First-principles data

formula; space group; functional; calculated excess of the least direct gap over the band gap by G0W0, before the exciton [eV]
rubidium indium molybdate; P-3m1, No. 164; G0W0 from r²SCAN; 0.01